Calculated properties

When tetragonal Pt4La4Sr in #87 is calculated with r2SCAN meta-GGA, the reflectance (450 nm) is 21 %, the reflectance (550 nm) is 52 %, the reflectance (633 nm) is 65 % and the reflectance (650 nm) is 66 %. We ran r2SCAN meta-GGA on orthorhombic AlInBa2 in #38 and found that its reflectance (450 nm) is 43 %, its reflectance (550 nm) is 45 %, its reflectance (633 nm) is 47 % and its reflectance (650 nm) is 48 %. We ran r2SCAN meta-GGA on Ca3Pt3Zn in Cmcm and found that its reflectance (450 nm) is 38 %, its reflectance (550 nm) is 44 %, its reflectance (633 nm) is 50 % and its reflectance (650 nm) is 50 %. When tetragonal Sn2InTe4 in #122 is calculated with r2SCAN+rVV10, the reflectance (450 nm) is 48 %, the reflectance (550 nm) is 37 %, the reflectance (633 nm) is 45 % and the reflectance (650 nm) is 46 %. When Au2InGa in P21/m is calculated with r2SCAN meta-GGA, the reflectance (450 nm) is 79 %, the reflectance (550 nm) is 80 %, the reflectance (633 nm) is 80 % and the reflectance (650 nm) is 79 %. We ran r2SCAN meta-GGA on tetragonal Co2NdGe2 in #139 and found that its reflectance (450 nm) is 40 %, its reflectance (550 nm) is 44 %, its reflectance (633 nm) is 44 % and its reflectance (650 nm) is 45 %. We ran r2SCAN meta-GGA on hexagonal OsScGe in #189 and found that its reflectance (450 nm) is 48 %, its reflectance (550 nm) is 49 %, its reflectance (633 nm) is 53 % and its reflectance (650 nm) is 52 %. We ran r2SCAN meta-GGA on orthorhombic Ga2AuBaSi in #44 and found that its reflectance (450 nm) is 55 %, its reflectance (550 nm) is 56 %, its reflectance (633 nm) is 55 % and its reflectance (650 nm) is 55 %. We ran r2SCAN meta-GGA on orthorhombic PtCaGeSi in #63 and found that its reflectance (450 nm) is 41 %, its reflectance (550 nm) is 36 %, its reflectance (633 nm) is 43 % and its reflectance (650 nm) is 46 %. When YPt2Zn9 in I41/amd is calculated with r2SCAN meta-GGA, the reflectance (450 nm) is 57 %, the reflectance (550 nm) is 60 %, the reflectance (633 nm) is 64 % and the reflectance (650 nm) is 64 %. We ran r2SCAN meta-GGA on tetragonal Rh4Sr2GeAs3 in #115 and found that its reflectance (450 nm) is 43 %, its reflectance (550 nm) is 50 %, its reflectance (633 nm) is 53 % and its reflectance (650 nm) is 54 %. When tetragonal IrCr4V5 in #123 is calculated with r2SCAN meta-GGA, the reflectance (450 nm) is 59 %, the reflectance (550 nm) is 57 %, the reflectance (633 nm) is 56 % and the reflectance (650 nm) is 56 %. When orthorhombic Y2Ge in #63 is calculated with r2SCAN meta-GGA, the reflectance (450 nm) is 48 %, the reflectance (550 nm) is 54 %, the reflectance (633 nm) is 46 % and the reflectance (650 nm) is 45 %. We ran r2SCAN meta-GGA on hexagonal InPtNd in #189 and found that its reflectance (450 nm) is 48 %, its reflectance (550 nm) is 52 %, its reflectance (633 nm) is 51 % and its reflectance (650 nm) is 51 %. When orthorhombic Cu2Pd5Si in #55 is calculated with r2SCAN meta-GGA, the reflectance (450 nm) is 54 %, the reflectance (550 nm) is 58 %, the reflectance (633 nm) is 62 % and the reflectance (650 nm) is 62 %. When monoclinic ZnTi3C in #12 is calculated with r2SCAN meta-GGA, the reflectance (450 nm) is 45 %, the reflectance (550 nm) is 49 %, the reflectance (633 nm) is 51 % and the reflectance (650 nm) is 51 %. We ran r2SCAN+rVV10 on monoclinic SnAgTe3 in #12 and found that its reflectance (450 nm) is 41 %, its reflectance (550 nm) is 42 %, its reflectance (633 nm) is 47 % and its reflectance (650 nm) is 47 %. We ran r2SCAN meta-GGA on orthorhombic CoMgB4 in #55 and found that its reflectance (450 nm) is 41 %, its reflectance (550 nm) is 42 %, its reflectance (633 nm) is 44 % and its reflectance (650 nm) is 44 %. When tetragonal SnCu2Ca5 in #140 is calculated with r2SCAN meta-GGA, the reflectance (450 nm) is 45 %, the reflectance (550 nm) is 55 %, the reflectance (633 nm) is 60 % and the reflectance (650 nm) is 59 %. We ran r2SCAN meta-GGA on orthorhombic Al3Zn8Sr3 in #71 and found that its reflectance (450 nm) is 68 %, its reflectance (550 nm) is 67 %, its reflectance (633 nm) is 68 % and its reflectance (650 nm) is 68 %. We ran r2SCAN meta-GGA on hexagonal In2PtRhMg4 in #187 and found that its reflectance (450 nm) is 46 %, its reflectance (550 nm) is 55 %, its reflectance (633 nm) is 54 % and its reflectance (650 nm) is 53 %. We ran r2SCAN meta-GGA on monoclinic Hf2Sc in #15 and found that its reflectance (450 nm) is 53 %, its reflectance (550 nm) is 56 %, its reflectance (633 nm) is 48 % and its reflectance (650 nm) is 48 %. We ran r2SCAN meta-GGA on YScTeSe in R3m and found that its reflectance (450 nm) is 23 %, its reflectance (550 nm) is 32 %, its reflectance (633 nm) is 48 % and its reflectance (650 nm) is 53 %. When orthorhombic Ti3MgN in #63 is calculated with r2SCAN meta-GGA, the reflectance (450 nm) is 48 %, the reflectance (550 nm) is 53 %, the reflectance (633 nm) is 55 % and the reflectance (650 nm) is 56 %.